{"formula": "La3HgO", "sg": "Imma", "xc": "Meep, on r2SCAN", "contrast of the reticle's dense line/space pattern [%]": 95.2, "mask's best-focus shift between two pitches [nm]": 11.9}